compound & symmetry & functional & optical absorption per unit volume of a small spherical particle in water between 400 and 700 nm [μm²/μm³] & optical absorption per unit volume of a small spherical particle in water between 700 and 1350 nm [μm²/μm³] \\
\hline
Ba$_{6}$Mg$_{5}$In & Immm & r2SCAN & 30 & 9.8 \\